| Compound | Space group | Functional | Result |
|---|---|---|---|
| CuAg2Zn3 | C2/m, monoclinic | DFT-r2SCAN | energy above the convex hull 70 meV/atom; cohesive energy of the solid 2.35 eV per atom; DOS at the Fermi level 0.26 per eV per atom; unrenormalised electronic heat capacity coefficient 3.66 mJ/(mol K²); mass density 8.94 g/cm³ |
| NbReSi | Ima2, orthorhombic | DFT-r2SCAN | energy above the convex hull 0.0 meV/atom; cohesive energy of the solid 6.79 eV per atom; DOS at the Fermi level 0.43 per eV per atom; unrenormalised electronic heat capacity coefficient 3.03 mJ/(mol K²); mass density 11.36 g/cm³; DFT+SOC formation energy -0.553 eV per atom |